Calculated properties

1. tetragonal InTe (I4/mcm, No. 140): vdW-DF-C09 unit-cell volume 505.1 Å³, number of atoms in the cell 16, volume per atom 31.57 Å³
2. Mg3Si2 (P4/mbm, No. 127): r2SCAN unit-cell volume (10 atoms) 190.2 Å³, volume per atom 19.02 Å³
3. Al2NiZr2 (C2/c, No. 15): r2SCAN unit-cell volume 349.6 Å³, number of formula units Z 4
4. HgPbSSe (P3m1, No. 156): PET-OMat-S (machine-learned potential) unit-cell volume 134.7 Å³, number of atoms in the cell 4, volume per atom 33.68 Å³
5. Au2CdSe3SiTe (Cm, No. 8): HSE06 unit-cell volume (16 atoms) 430.0 Å³
6. Na4Zr2Si3O12 (R-3c): r2SCAN unit-cell volume (hexagonal axes, 126 atoms) 1620 Å³, volume per atom 12.86 Å³
7. Ge4N8SiZr (R3m, No. 160): r2SCAN unit-cell volume (hexagonal axes) 435.3 Å³, number of atoms in the cell 42
8. C5H4P2O3Se2 (P-1, No. 2): rVV10 (remark: doubtful: the cell isn't fully relaxed) unit-cell volume 467.9 Å³, number of formula units Z 2
9. MoTiZr (Imma, No. 74): r2SCAN unit-cell volume 221.6 Å³, number of atoms in the cell 12
10. Ba2O (P4/nmm, No. 129): PET-MAD-S 1.6 (machine-learned potential) unit-cell volume (6 atoms) 249.3 Å³, volume per atom 41.55 Å³
11. Ag3Mn2F7 (I4/mmm): r²SCAN+U unit-cell volume (24 atoms) 343.0 Å³
12. Cl6Rb2Tc (Fm-3m, No. 225): r²SCAN+rVV10 unit-cell volume (Z = 4) 960.5 Å³
13. BrGaI (P1, No. 1): r²SCAN+rVV10 unit-cell volume (6 atoms) 219.6 Å³
14. Mn4S2TeSe (P-6m2): MACE-MPA-0 (machine-learned potential) (remark: not the ground state) unit-cell volume 154.7 Å³, number of atoms in the cell 8
15. Sc6In2N (Fm-3m): r2SCAN unit-cell volume 732.5 Å³, number of formula units Z 4
16. AlKTe2 (I-4m2, No. 119): r2SCAN unit-cell volume (8 atoms) 265.8 Å³
17. CdGd2Pt2 (P4/mbm, No. 127): PBE+U unit-cell volume (Z = 2) 230.3 Å³
18. Cl2Fe (P-3m1, No. 164): r²SCAN+U+rVV10 unit-cell volume 129.4 Å³, number of atoms in the cell 6
19. Mg3ScY2 (P4/mmm, No. 123): PBEsol unit-cell volume (6 atoms) 151.6 Å³
20. chalcopyrite CdP2Sn: PBEsol unit-cell volume (Z = 4) 399.1 Å³
21. Mo2Ru (I4/mmm, No. 139): PET-OMAD-S (machine-learned potential) unit-cell volume (Z = 2) 89.14 Å³
22. As2Ga2InP (Imm2, No. 44): PBEsol unit-cell volume 281.8 Å³, number of formula units Z 2
23. IrNb (Pnma, No. 62): MACE-MPA-0 (machine-learned potential) unit-cell volume 129.8 Å³, number of atoms in the cell 8
24. ClIMn2O (I4mm, No. 107): r2SCAN unit-cell volume 227.8 Å³, number of formula units Z 2